First-principles data

AuSbTl (Pna21, #33) by Meep, on r2SCAN => wire-grid polarizer extinction ratio at 365 nm 28.2 dB, wire-grid transmittance T at λ = 365 nm 70 %
LiO4Sc3 (I4/mmm, #139), gap: HSE06, wavelength: 365, period: 100, width: 30, height: 150 by an index that was given by hand (remark: with an index that was given by hand) => wire-grid polarizer extinction ratio at 365 nm 0.0 dB, wire-grid transmittance T at λ = 365 nm 59 %, film RI at 365 nm 0.96, k (film, λ = 365 nm) 0.32
AgGe2Sr (Cmcm, #63) by Meep, on r2SCAN => wire-grid polarizer extinction ratio at 365 nm 25.3 dB, wire-grid transmittance T at λ = 365 nm 65 %
Sc3TaN4 (Cmmm) by Meep, on r2SCAN => wire-grid polarizer extinction ratio at 365 nm 8.1 dB, wire-grid transmittance T at λ = 365 nm 77 %